Simulation summary

* orthorhombic LaAg10Al2 in No. 69: r2SCAN La-site V_zz -2.34 ×10²¹ V/m², electric field gradient asymmetry η at the lanthanum nucleus 0.51, magnitude of e²qQ/h at the La site 11.6 MHz, highest nuclear quadrupole resonance frequency of lanthanum 2.43 MHz, Al-site V_zz -0.64 ×10²¹ V/m², electric field gradient asymmetry η at the aluminum nucleus 0.96
* tetragonal BaPtSnGe2 in No. 107: r2SCAN compression modulus 79 GPa
* monoclinic CeCoC2 in No. 9: r2SCAN elastic stiffness constant C46 6.3 GPa
* tetragonal Ga4Sb3As(1 0 1) in No. 121, terminated by a half layer of As over Ga: r2SCAN+rVV10 displacement of surface arsenic atoms away from the middle of the slab -0.26 Å
* triclinic CsKCo2Br8 in No. 2: r2SCAN+U+rVV10 distance to the convex hull 127 meV atom⁻¹, density ρ 3.75 g/cm³
* cubic NbW3 in No. 225: r2SCAN real part of the dielectric constant at a wavelength of 633 nm -4.6, dielectric loss factor ε″ at 633 nm wavelength 23
* tetragonal CuHg2BS4 in No. 82, hole transport: r2SCAN+SOC (remark: The undoped crystal's own electrons and holes change the coefficient by 10 μV/K or more up to 10¹⁹ per cm³ at 600 K and up to 10²⁰ at 900 K, and the second set's often at heavier doping and lower temperature too. Those values, of which some even have their sign reversed, hang on the gap, and on giving electrons and holes the same relaxation time. r2SCAN usually makes a gap too narrow. HSE06 gives these bands a gap of 1.27 eV) maximum PF/τ at 300 K 25 ×10¹⁰ W/(m K² s), maximum PF/τ at 600 K 54 ×10¹⁰ W/(m K² s), maximum PF/τ at 900 K 66 ×10¹⁰ W/(m K² s)
* BiIrSe in P213: HSE06 magnetization M 0.00 μ_B/atom
* monoclinic LiPuO4 in No. 14: r2SCAN distance to the convex hull 21 meV atom⁻¹, cohesive energy 5.06 eV/atom, density ρ 6.75 g/cm³, spin-orbit-corrected formation energy per atom -2.446 eV/atom
* trigonal Ga6P5Sb in No. 156: PBEsol ΔH_f -0.30 eV/atom
* monoclinic La8RuRh2 in No. 12: r2SCAN plasma energy 2.03 eV, Fermi velocity v_F (rms) 2.34 ×10⁵ m/s, product of resistivity and mean free path 30.2 ×10⁻¹⁶ Ω m², minimum plasma energy ħω_p 1.84 eV, maximum Drude plasma frequency 2.19 eV, product of bulk resistivity and mean free path (ρ_0λ) along the optimal axis 26.0 ×10⁻¹⁶ Ω m²
* tetragonal CuCoAlSe4 in No. 91: r2SCAN ρλ figure of merit along the worst transport axis 35.9 ×10⁻¹⁶ Ω m²
* YSc2Pd3 in P4/mmm, at 2.5 GPa: r2SCAN unit-cell edge length a 3.319 Å, c-axis lattice parameter 10.16 Å, density ρ 7.391 g/cm³, mean distance to the closest neighbouring atom 2.850 Å, minimum distance from Sc to its nearest neighbors 2.802 Å, longest Sc–X distance (X = first-shell neighbor) 2.856 Å
* amorphous Si26As14Ge12Te48: r2SCAN+rVV10 (remark: a learned potential made the glass) vibrational specific heat (harmonic, T = 100 K) 0.186 J/(g K), vibrational specific heat (harmonic, T = 150 K) 0.223 J/(g K), vibrational specific heat (harmonic, T = 200 K) 0.243 J/(g K), vibrational specific heat (harmonic, T = 250 K) 0.256 J/(g K), vibrational specific heat (harmonic, T = 300 K) 0.264 J/(g K), vibrational specific heat (harmonic, T = 400 K) 0.272 J/(g K)
* tetragonal CaInGa2 in No. 123: r2SCAN volume-normalised absorption cross-section of a small spherical particle in water over 400–700 nm 8.8 μm²/μm³, volume-normalised absorption cross-section of a small spherical particle in water over 700–1350 nm 1.8 μm²/μm³
* 4H-aluminum nitride, Mg-on-Al substitution, site 2a: 0 0 0: r2SCAN with HSE06 band edges (remark: further charges may be stable) zero-phonon line for electron capture in charge state 0 4.14 eV, Franck-Condon shift d_FC for capture of an electron by a center of charge 0 0.63 eV, average vibrational quantum for electron capture by a centre of charge 0 80 meV, lower bound to the Huang-Rhys S factor for electron capture at a centre in charge state 0 8.0, classical ΔE_b for nonradiative electron capture at charge 0 4.85 eV, PL peak position for radiative electron capture by the 0 charge state 3.51 eV
* 3C-silicon carbide, Ni in an interstitial position: HSE06 (remark: further charges may be stable) emission linewidth at 300 K for electron capture by the +1 charge state 0.42 eV
* Pu3F8 in Pm-3m: r2SCAN+U Fermi-level density of states 0.75 per eV per atom
* monoclinic CuZn2F8 in No. 12: r2SCAN average QTAIM charge of Cu 1.81 e, average QTAIM charge of Zn 1.64 e, average QTAIM charge of F -0.64 e
* rhombohedral GaBAs2 in No. 160, P = 7.5 GPa: r2SCAN+D3(BJ) calculated minimum direct band gap 0.879 eV
* NiGa2 in Fm-3m, spin-orbit: if heavy: r2SCAN with the coupling to phonons Sommerfeld coefficient γ (r2SCAN, SOC-corrected where applicable) 3.90 mJ/(mol K²)
* Ca2ScWO6 in P21/c, (10-1) surface, ending in O over O and O: r2SCAN+U specific surface energy 1.34 J m⁻²
* tetragonal SrCa2Al in No. 99: PBEsol (remark: without LO-TO splitting) highest-frequency Γ mode without LO–TO splitting 207 1/cm
* hexagonal ScB2(0001) deposited on orthorhombic LaCrO3(110): r2SCAN+rVV10 with HSE06 band edges (remark: this method failed a lab check: a barrier's change between two metals on one substrate) Schottky barrier Φ_n 1.86 eV, Schottky barrier Φ_p 2.54 eV
* monoclinic CsKReS4 in No. 11: r2SCAN+rVV10 Re atomic magnetic moment μ(Re) 0.45 μ_B
* cubic yttrium oxyfluoride in No. 216, with the lattice vectors of LaOF: PBEsol lowest zone-center optical phonon frequency (negative if imaginary) 106.8 1/cm
* trigonal La3PtGa5O14 in No. 150: r2SCAN distance to the convex hull 0.0 meV atom⁻¹, cohesive energy 5.59 eV/atom, density ρ 6.46 g/cm³, spin-orbit-corrected formation energy per atom -2.487 eV/atom
* monoclinic K3CeHo2S6 in No. 12: r2SCAN+rVV10 ΔH_f -2.18 eV/atom
* FrCs2TaO4 in I-42m: mBJ calculated minimum direct band gap 5.282 eV
* orthorhombic TeSe in No. 70: r2SCAN+rVV10 calculated direct band gap with SOC 0.74 eV; vs measured: Se0.5Te0.5 (alloy, P3121): optical gap 0.75 eV (approximate, nominal composition, optical absorption)
* Zn2SiS4 in I-42m, at 300 K: r2SCAN size of cubic forces relative to harmonic forces in per cent for classical thermal motion 17, Γ_4ph as a percentage of Γ_total for heat-carrying phonons 11, percentage contribution of tunneling to thermal conductivity 1
* tetragonal HfPd5Cu2 in No. 139: r2SCAN cell volume per atom 14.5 Å³ per atom